Calculated properties

EuAu5In (space group I-4m2)
functional: DFT (r2SCAN)
Fermi-level density of states g(EF) in the presence of SOC: 0.60 per eV per atom

orthorhombic Sc2Mo3O12 (space group Pbcn, #60), p-type transport
functional: hybrid DFT (HSE06)
remark: The holes are so heavy that they may hop rather than move in bands, which the calculation assumes
Seebeck coefficient S at T = 900 K and doping concentration 1e+18 cm⁻³: 843 μV/K
Seebeck coefficient S at T = 900 K and doping concentration 1e+19 cm⁻³: 644 μV/K
Seebeck coefficient S at T = 900 K and doping concentration 1e+20 cm⁻³: 446 μV/K
Seebeck coefficient S at T = 900 K and doping concentration 1e+21 cm⁻³: 251 μV/K

orthorhombic SrCa3Ge2 (space group Pmc2_1, #26), substitutional manganese impurity at the calcium site, Wyckoff position 2a (0, 0.33, 0.37)
functional: r2SCAN with HSE06 band edges
unpaired electron count at charge 0: 5

cubic Li4CeCu3F12 (space group Im-3, #204)
functional: hybrid DFT (HSE06)
calculated band gap: 0.00 eV

cubic Rb2CaNiF6 (space group Fm-3m, #225)
functional: DFT (r2SCAN)
highest spin magnetic moment among all atomic sites: 1.765 Bohr magnetons

cubic Th3Os4Si4 (space group I-43m, #217)
functional: DFT (r2SCAN)
modulus of rigidity (G): 73 GPa
Young's modulus: 194 GPa

TaNb2W4Cr (space group R-3m)
functional: DFT (PBEsol)
remark: without LO-TO splitting
top zone-centre optical mode: 261 cm⁻¹

monoclinic Sn2SeS3 (space group Cm, #8)
functional: r2SCAN+rVV10
calculated smallest direct band-gap energy Eg,dir: 1.54 eV
calculated SOC-corrected band gap: 1.36 eV

tetragonal Pd3AgAu4 (space group I4/mmm, #139)
functional: DFT (r2SCAN)
real part of the dielectric function at 633 nm: -8.2
ε2 at 633 nm: 15

cubic HfSb (space group P2_13, #198), (2 0 1) surface
functional: DFT (r2SCAN)
E_vac − EF: 4.08 eV

GeSbTe3 (space group R3m), -0.8% uniaxial strain along [1-100]
functional: r2SCAN+rVV10
remark: without LO-TO splitting
top zone-centre optical mode: 194 cm⁻¹

cubic Gd2Sn2O7 (space group Fd-3m, #227), (1 1 0) surface
functional: DFT (r2SCAN)
surface energy per unit area: 2.04 J/m^2